Calculated properties

## CuGeO₃ (R3̄, rhombohedral)
r²SCAN and HSE06 results
static dielectric constant ε0: 4.4

## Na₄P₂Se₆ (Cmce, orthorhombic)
r²SCAN and r²SCAN+rVV10 results
remark: has imaginary modes
static dielectric constant ε0: 8.0

## CsRb2MgBr5 (Immm), -0.75% biaxial strain in the (100) plane
r²SCAN+D3(BJ) results
static dielectric constant ε0: 6.0

## Ca4N2ClI (R-3m)
PBEsol results
static dielectric constant ε0: 14.2

## Mg2HfO4 (C2/m)
r2SCAN results
static dielectric constant ε0: 13.1

## Th(SeO₃)₂ (P2₁/c, monoclinic)
r2SCAN results
static dielectric constant ε0: 11.0

## Sr₂AuO₂Cl (R3̄m, rhombohedral)
r2SCAN results
static dielectric constant ε0: 7.9

## CsVOBrCl₃ (P1, triclinic)
r2SCAN results
remark: doubtful
static dielectric constant ε0: 6.3

## Hf₂Ni₂InBi (I4̄2d, tetragonal)
r2SCAN results
static dielectric constant ε0: 25.9

## Ba₃Mo₂O₉ (R3̄c, rhombohedral)
r2SCAN results
static dielectric constant ε0: 17.7

## Cs2TeO4 (I4/mmm)
PBEsol results
static dielectric constant ε0: 19.8

## GaAl₂BP₄ (R3m, rhombohedral), -2.4% biaxial strain parallel to (0001)
r2SCAN results
static dielectric constant ε0: 10.1